First-principles data

formula & space group & functional & temperature coefficient of resistivity at 300 K [% per K] & 77 K resistivity [μΩ cm] & 8 nm wire resistivity at 300 K along the best of three axes [μΩ cm] & current-weighted electron mean free path at 300 K [nm] & Drude momentum relaxation time at 300 K [fs] & electronic contribution to the thermal conductivity at 300 K (Wiedemann–Franz law) [W/m-K] \\
\hline
NdCoSi2 & Cmcm & DFT-r2SCAN & 0.37 & 5.5 & 29 & 4.2 & 7.3 & 21 \\
ruthenium silicide (Ru5Si3) & No. 55 & DFT-r2SCAN & 0.37 & 12 & 55 & 2.3 & 6.8 & 9.7 \\
zirconium copper phosphide (ZrCu2P2) & No. 164 & DFT-r2SCAN & 0.39 & 2.7 & 47 & 20 & 30 & 33 \\
SrCu2Sn2 intermetallic & No. 12 & PBEsol with spin–orbit coupling & 0.35 & 3.5 & 28 & 9.3 & 12 & 42 \\
Sc2AsTe & No. 194 & DFT-r2SCAN & 0.38 & 3.3 & 30 & 7.6 & 17 & 28 \\
RhIrAl2 intermetallic & No. 225 & PBEsol with spin–orbit coupling & 0.39 & 0.82 & 40 & 49 & 39 & 110 \\
palladium zinc sulfide (Pd5ZnS) & No. 123 & DFT-r2SCAN & 0.36 & 7.0 & 55 & 8.6 & 15 & 19 \\
yttrium nickel phosphide (YNi2P2) & No. 139 & DFT-r2SCAN & 0.38 & 2.3 & 26 & 9.6 & 15 & 41 \\
samarium silver silicide (SmAg2Si2) & No. 139 & DFT-r2SCAN & 0.37 & 1.8 & 37 & 19 & 21 & 61 \\
CaRhSn2 & Cmcm & DFT-r2SCAN & 0.35 & 3.6 & 30 & 10 & 14 & 38 \\
Pd7Ga3 intermetallic & No. 12 & DFT-r2SCAN & 0.35 & 3.8 & 26 & 10 & 17 & 37 \\
CaScPt2 intermetallic & No. 123 & DFT-r2SCAN & 0.35 & 1.5 & 12 & 15 & 17 & 100 \\
zirconium antimonide (Zr2Sb) & No. 139 & DFT-r2SCAN & 0.36 & 6.2 & 48 & 5.4 & 9.9 & 20 \\
YRhGa intermetallic & No. 62 & DFT-r2SCAN & 0.35 & 9.2 & 36 & 3.7 & 7.5 & 15 \\
Th & Fm-3m & PBEsol with spin–orbit coupling & 0.34 & 2.4 & 21 & 7.4 & 9.9 & 66 \\
indium titanium nitride (In2Ti5N3) & No. 166 & DFT-r2SCAN & 0.44 & 4.5 & 73 & 3.7 & 9.9 & 12 \\
Ca2ZrIr3 & P63/mmc & DFT-r2SCAN & 0.34 & 22 & 75 & 2.4 & 3.5 & 7.4 \\
Sr2Ca2Mg intermetallic & No. 139 & DFT-r2SCAN & 0.35 & 4.4 & 35 & 8.8 & 17 & 33 \\
La2Mg4NiCu intermetallic & No. 38 & DFT-r2SCAN & 0.35 & 8.4 & 44 & 5.9 & 13 & 17 \\
lanthanum rhodium silicide (LaRh6Si4) & No. 187 & DFT-r2SCAN & 0.38 & 2.7 & 37 & 10 & 19 & 34 \\
scandium hafnium boride (ScHfB4) & No. 191 & PBEsol with spin–orbit coupling & 0.54 & 0.32 & 18 & 19 & 24 & 110 \\